First-principles data

With r²SCAN with HSE06 band edges, we obtain for interstitial H in BaAl4S7 (space group Pmn21) (in the growth that favours it most) a defect formation enthalpy with the Fermi energy at midgap of 1.42 eV.
Calculations on a P atom occupying a S lattice site in CsTmS2 (space group R-3m) (in the growth regime where the defect forms most readily) with r²SCAN+rVV10 with HSE06 band edges yield a defect formation enthalpy with the Fermi energy at midgap of 1.49 eV.